{"formula": "Ru2Ir9Co intermetallic", "sg": "P4/mmm, #123", "case": "+0.5% biaxial strain in the (100) plane", "xc": "PBEsol+DMFT", "electronic heat capacity coefficient [mJ/(mol K²)]": 27.98}